Calculated properties

Zn2Pt2Ba3As4 in No. 164 by r²SCAN → total magnetic moment per atom 0.00 μB/atom
InGa3Sb4 in P-43m by r²SCAN+rVV10 → total magnetic moment per atom 0.00 μB/atom